Si7C in P-4m2, -1.6% biaxial strain in the (110) plane by PET-OMAD-S (machine-learned potential) → mean phonon thermal conductivity κ_ph at a temperature of 300 K 35.08 W/(m·K), lattice contribution to the thermal conductivity normal to the c axis at 300 K 39.37 W/(m·K), lattice thermal conductivity κ_L along c at 300 K 26.48 W/(m·K), Tr(κ_L)/3 at 300 K with zero isotopic mass variance 36.02 W/(m·K)